{"compound": "CuNiSr2", "space_group": "P63/mmc", "method": "r2SCAN meta-GGA", "total spin moment [μB per formula unit]": 0.00}
{"compound": "NbKS2", "space_group": "P-6m2", "method": "HSEsol", "total spin moment [μB per formula unit]": 0.00}
{"compound": "HgNd3N", "space_group": "Pm-3m", "method": "DFT (PBE)", "remark": "4f moments left out", "total spin moment [μB per formula unit]": 0.00}
{"compound": "ZnBa2", "space_group": "I4/mmm", "method": "DFT (PBEsol)", "total spin moment [μB per formula unit]": 0.00}
{"compound": "Sn2PtCo3U4", "space_group": "Amm2", "method": "DFT (PBEsol)", "remark": "another spin order may be lower", "total spin moment [μB per formula unit]": 3.65}
{"compound": "NpGa2Si", "space_group": "Cmcm", "method": "r2SCAN meta-GGA", "total spin moment [μB per formula unit]": 0.00}
{"compound": "beryllium imide", "space_group": "P6/m", "method": "r²SCAN+rVV10", "total spin moment [μB per formula unit]": 0.00}
{"compound": "FeCaBa2O6", "space_group": "Fm-3m", "method": "r2SCAN meta-GGA", "total spin moment [μB per formula unit]": 4.0}